Computed values

When ZrNb3C2N2 [P3m1] is calculated with r²SCAN, the volume of the unit cell is 90.23 Å³ and the number of formula units Z is 1.